First-principles data

formula & space group & case & method & remark & result & experiment \\
\hline
tetragonal Zn$_9$AgRu$_2$ & P4/mmm & - & r2SCAN meta-GGA & - & E_above_hull 41 meV/atom; atomisation energy per atom 2.50 eV/atom; density of states at the Fermi level 0.32 per eV per atom; bare Sommerfeld coefficient 9.1 mJ/(mol K²); volumetric mass density 8.96 g/cm³ & - \\
neodymium cobalt arsenide NdCo2As2 & I4/mmm, tetragonal & (101) slab, t_film = 3.7 Å & PBEsol+DMFT & - & γ 26.745 mJ/(mol K²) & - \\
RbBi(SCN)4 & P21212 & - & r2SCAN meta-GGA & - & phonon entropy at 50 K 69 J/(mol K); phonon entropy at 100 K 162 J/(mol K); phonon entropy at 200 K 297 J/(mol K); phonon entropy at 298 K 395 J/(mol K); phonon entropy at 600 K 592 J/(mol K); phonon entropy at 1000 K 753 J/(mol K) & - \\
a-Hf-Al-Zr-O (cation ratio Hf:Al:Zr = 71:19:10) & - & - & r2SCAN+rVV10 & a learned potential made the glass & vibrational entropy at 300 K 2.30 k_B per atom; E$_{ZPE}$ 71.4 meV/atom & - \\
orthorhombic CoZr$_4$N$_2$ & Cmcm & - & r2SCAN, harmonic, at constant volume & - & C$_V$(298 K) from r2SCAN harmonic phonons 150.5 J/(mol K) & - \\
amorphous Zr55Y45 oxide & - & - & r2SCAN+rVV10 & a learned potential made the glass & vibrational entropy at 300 K 2.38 k_B per atom; E$_{ZPE}$ 64.3 meV/atom & - \\
orthorhombic In$_2$NiSc & Cmcm & - & r2SCAN meta-GGA & - & E_above_hull 14 meV/atom; atomisation energy per atom 3.82 eV/atom; density of states at the Fermi level 0.41 per eV per atom; bare Sommerfeld coefficient 3.88 mJ/(mol K²); volumetric mass density 7.29 g/cm³ & - \\
OsSbS & P21/c & - & r2SCAN meta-GGA & - & phonon entropy at 50 K 5.1 J/(mol K); phonon entropy at 100 K 22.2 J/(mol K); phonon entropy at 200 K 56.1 J/(mol K); phonon entropy at 298 K 81.6 J/(mol K); phonon entropy at 600 K 130.8 J/(mol K); phonon entropy at 1000 K 168.3 J/(mol K) & - \\
hexagonal In$_3$TiC$_3$ & P6$_3$/mmc & on the lattice of ScIn3C3 & PBEsol+DMFT & - & γ 18.585 mJ/(mol K²) & - \\
Sr2AuGaP & P21/m & - & r2SCAN+rVV10 & - & E_above_hull 87 meV/atom; atomisation energy per atom 3.73 eV/atom; density of states at the Fermi level 0.34 per eV per atom; bare Sommerfeld coefficient 4.00 mJ/(mol K²); volumetric mass density 5.88 g/cm³; ΔE$_f$ with SOC -0.884 eV/atom & - \\
inverse spinel Al$_2$NiO$_4$ & P4$_1$22 & - & r2SCAN+U & - & constant-volume heat capacity (Cv, 50 K) 4.9 J/(mol K); constant-volume heat capacity (Cv, 100 K) 27.3 J/(mol K); constant-volume heat capacity (Cv, 200 K) 81.9 J/(mol K); constant-volume heat capacity (Cv, 298 K) 117.6 J/(mol K); constant-volume heat capacity (Cv, 600 K) 156.1 J/(mol K); constant-volume heat capacity (Cv, 1000 K) 167.3 J/(mol K) & Al2NiO4 (Fd-3m): heat capacity 131.57 J/(mol K) (298 K) \\
tetragonal Al$_3$CuAs$_2$Se$_2$ & P$\bar{4}$m2 & - & DFT (PBEsol) & - & lowest optical phonon frequency at Γ (imaginary shown as negative) 58.62 cm⁻¹; linear CTE α$_{avg}$ (300 K) 5.411 10⁻⁶/K; average Grüneisen parameter at 300 K 0.696; isobaric heat capacity C$_p$ at T = 300 K 180.88 J/(mol K); entropy at 298.15 K 245.36 J/(mol K) & - \\
B19 MoIr & Pmma & - & r2SCAN meta-GGA & - & constant-volume heat capacity (Cv, 50 K) 11.6 J/(mol K); constant-volume heat capacity (Cv, 100 K) 31.6 J/(mol K); constant-volume heat capacity (Cv, 200 K) 44.0 J/(mol K); constant-volume heat capacity (Cv, 298 K) 47.2 J/(mol K); constant-volume heat capacity (Cv, 600 K) 49.2 J/(mol K); constant-volume heat capacity (Cv, 1000 K) 49.6 J/(mol K) & - \\
rhombohedral GdTlSe$_2$ & R$\bar{3}$m & - & r2SCAN+rVV10 & - & phonon entropy at 50 K 38.8 J/(mol K); phonon entropy at 100 K 87.2 J/(mol K); phonon entropy at 200 K 149.2 J/(mol K); phonon entropy at 298 K 187.6 J/(mol K); phonon entropy at 600 K 256.4 J/(mol K); phonon entropy at 1000 K 307.2 J/(mol K) & - \\
orthorhombic CoHfAs & Pnma & - & PBEsol+DMFT & - & γ 0.609 mJ/(mol K²) & - \\
YOF & Pnma & - & r2SCAN meta-GGA & - & phonon entropy at 50 K 2.4 J/(mol K); phonon entropy at 100 K 12.9 J/(mol K); phonon entropy at 200 K 39.6 J/(mol K); phonon entropy at 298 K 62.1 J/(mol K); phonon entropy at 600 K 109.2 J/(mol K); phonon entropy at 1000 K 146.1 J/(mol K) & - \\
cubic AuCa$_2$Sb & Fm$\bar{3}$m & - & PET-OMAD-S (machine-learned potential) & - & lowest optical phonon frequency at Γ (imaginary shown as negative) 47.65 cm⁻¹; linear CTE α$_{avg}$ (300 K) 24.07 10⁻⁶/K; average Grüneisen parameter at 300 K 2.174; isobaric heat capacity C$_p$ at T = 300 K 101.44 J/(mol K); entropy at 298.15 K 185.64 J/(mol K) & - \\
hexagonal GaIrTi & P$\bar{6}$2m & - & r2SCAN meta-GGA & - & E_above_hull 0.0 meV/atom; atomisation energy per atom 5.75 eV/atom; density of states at the Fermi level 0.14 per eV per atom; bare Sommerfeld coefficient 0.99 mJ/(mol K²); volumetric mass density 11.44 g/cm³; ΔE$_f$ with SOC -0.860 eV/atom & - \\
tetragonal Gd$_4$Na$_5$Si$_4$O$_{16}$F & I$\bar{4}$ & - & r2SCAN meta-GGA & - & phonon entropy at 50 K 42 J/(mol K); phonon entropy at 100 K 168 J/(mol K); phonon entropy at 200 K 420 J/(mol K); phonon entropy at 298 K 624 J/(mol K); phonon entropy at 600 K 1062 J/(mol K); phonon entropy at 1000 K 1422 J/(mol K) & - \\
cubic Ni$_3$Sb & Pm$\bar{3}$m & - & PBEsol+DMFT & - & γ 15.324 mJ/(mol K²) & - \\
Ba3Pd2Au3 & Cmcm & - & r2SCAN meta-GGA & - & E_above_hull 17 meV/atom; atomisation energy per atom 3.80 eV/atom; density of states at the Fermi level 0.31 per eV per atom; bare Sommerfeld coefficient 5.84 mJ/(mol K²); volumetric mass density 8.70 g/cm³; ΔE$_f$ with SOC -0.721 eV/atom & - \\
trigonal ZnPtPdTe$_6$ & P312 & on the lattice of PdPtNiTe6 & PBEsol+DMFT & - & γ 10.917 mJ/(mol K²) & - \\
Ba3In2Ga2 & Immm & - & r2SCAN meta-GGA & - & E_above_hull 32 meV/atom; atomisation energy per atom 2.92 eV/atom; density of states at the Fermi level 0.19 per eV per atom; bare Sommerfeld coefficient 3.22 mJ/(mol K²); volumetric mass density 5.11 g/cm³ & - \\
NbS & I41md & - & PBEsol+DMFT & - & γ 2.794 mJ/(mol K²) & - \\